DFT results

* K3CrH6 [Fm-3m]: r2SCAN unit cell volume 609.5 Å³, number of atoms in the cell 40
* Y3GeTe2 [C2/m]: HSE06 unit cell volume 335.4 Å³, number of atoms in the cell 12
* Li7In [P-1]: r2SCAN unit cell volume 154.8 Å³, number of formula units Z 1
* TaN [P63/mmc]: HSE06 unit cell volume 41.98 Å³, number of formula units Z 2
* Sr2NaLaIr [P4/mmm]: r2SCAN-L unit cell volume 202.3 Å³, number of formula units Z 1
* NaHSe [P21/m]: PBEsol unit cell volume 112.8 Å³, number of formula units Z 2
* MgYLa2O [P4/mmm]: r2SCAN unit cell volume 127.8 Å³, number of formula units Z 1
* Cs2HfCl6 [Fm-3m]: r2SCAN+rVV10 unit cell volume 1090 Å³, number of formula units Z 4